helvine (Be3Mn4Si3O12S) / optB88-vdW / unit cell volume (46 atoms): 567.2 Å³ / volume per atom: 12.33 Å³